Calculated properties

* TaNbC [P-3m1, trigonal]: SCAN unit cell volume 83.41 Å³, number of atoms in the cell 6, volume per atom 13.90 Å³
* Fe3Pt2 [I4/mmm, tetragonal]: PET-OMat-S (machine-learned potential) unit cell volume (Z = 2) 136.6 Å³, volume per atom 13.66 Å³
* BeCdSi2As4 [I-4, tetragonal]: r²SCAN unit cell volume (Z = 2) 341.9 Å³
* SnGeS2 [Cm, monoclinic]: LDA unit cell volume (8 atoms) 166.0 Å³, volume per atom 20.75 Å³
* Ti4Mo3 [Cm, monoclinic]: HSE06 unit cell volume (Z = 2) 224.7 Å³
* TlNbOBr4 [C2, monoclinic]: rev-vdW-DF2 unit cell volume 385.0 Å³, number of atoms in the cell 14
* dhcp palladium: GFN1-xTB (tight binding) unit cell volume (4 atoms) 63.53 Å³
* sulvanite-type copper vanadium telluride [P-43m, cubic]: r²SCAN unit cell volume (Z = 1) 206.1 Å³
* MgCd2SnO4 [R3m]: PBEsol unit cell volume (hexagonal axes) 374.8 Å³, number of atoms in the cell 24
* Zn3InAlSeS5 [R3, rhombohedral]: PET-OMat-S (machine-learned potential) unit cell volume (hexagonal axes, 33 atoms) 749.1 Å³
* LiYAlSi2 [Imm2, orthorhombic]: PET-OMat-S (machine-learned potential) unit cell volume (Z = 2) 191.9 Å³
* AgAl [P-6m2, hexagonal]: PET-OMAD-S (machine-learned potential) unit cell volume (Z = 1) 32.17 Å³
* CaFe2O4-type NaAlGeO4: HSE06 unit cell volume 264.6 Å³, number of formula units Z 4
* W2CoNi4Cu [P4/mmm]: PBEsol unit cell volume (Z = 1) 93.74 Å³
* molybdenum diarsenide [P-6m2, hexagonal]: TM unit cell volume 55.52 Å³, number of formula units Z 1
* Ga2Al6N6AsP [Cm, monoclinic]: r²SCAN unit cell volume (Z = 2) 413.4 Å³